[r2SCAN with HSE06 band edges] calcite-type InBO3, O interstitial: zero-phonon line energy E_ZPL for capture of a hole by the defect with charge -1 = 2.53 eV, mean energy of the phonons coupled to hole capture by a centre of charge -1 = 47 meV, ΔEb (classical, nonradiative hole capture, q = -1) = 0.13 eV, emission linewidth at room temperature for hole capture by the -1 charge state = 0.77 eV
[r2SCAN with HSE06 band edges] ZnAl2O4 spinel, substitutional N impurity at the O site: 0–0 transition energy for electron capture starting from charge state 0 = 3.64 eV, lattice reorganization energy λ (e⁻ capture, initial q = 0) = 1.33 eV, average phonon energy ⟨ħω⟩ for electron trapping at a defect of charge 0 = 76 meV, S (Huang–Rhys, lower bound) for e⁻ capture at q = 0 = 17.4, classical barrier for electron capture by multiphonon emission at a center of charge 0 = 1.00 eV, photoluminescence peak energy for radiative recombination of a conduction-band electron with the defect in charge state 0 = 2.31 eV